When LiAg2AuTe2 (I4122) is calculated with r2SCAN+rVV10, the ΔE_f is -0.34 eV/atom.
When tetragonal LaCoGe (lanthanum cobalt germanide) (P4/nmm, tetragonal) is calculated with DFT-r2SCAN, the ΔE_f is -0.59 eV/atom.
When rhombohedral V2SbAsO6 (R3, rhombohedral) is calculated with DFT-r2SCAN, the ΔE_f is -2.01 eV/atom.
We ran r2SCAN+U on rhombohedral Mn5F6 (manganese fluoride) (R-3m, rhombohedral) and found that its ΔE_f is -2.08 eV/atom.
When IrTeCl (P21/m) is calculated with r2SCAN+D4, the ΔE_f is -0.44 eV/atom.
We ran r2SCAN+rVV10 on rhombohedral AuAcO2 (gold actinium oxide) (R-3m, rhombohedral) and found that its ΔE_f is -2.33 eV/atom.
When cubic CaSnF6 (calcium tin fluoride) (Fm-3m, cubic) is calculated with r2SCAN+rVV10, the ΔE_f is -3.34 eV/atom.
When monoclinic Li2AgBiO4 (lithium silver bismuth oxide) (C2/m, monoclinic) is calculated with DFT-r2SCAN, the ΔE_f is -1.18 eV/atom.
We ran DFT-r2SCAN on MnCoIrSi (I-4m2) and found that its ΔE_f is -0.33 eV/atom.
When hexagonal K4SrHg4C24 (potassium strontium mercury carbide) (P6/mmm, hexagonal) is calculated with DFT-PBEsol, the ΔE_f is -0.10 eV/atom.
When Nb2AlB2 (P4/mbm) is calculated with DFT-r2SCAN, the ΔE_f is -0.57 eV/atom.
We ran r2SCAN+rVV10 on tetragonal Cu5ScSe4 (copper scandium selenide) (I-4, tetragonal) and found that its ΔE_f is -0.50 eV/atom.